Computed values

At the DFT-LDA level, rhombohedral InAlTe2 [R-3m] shows a unit cell volume (hexagonal axes) of 323.9 Å³ and a number of formula units Z of 3.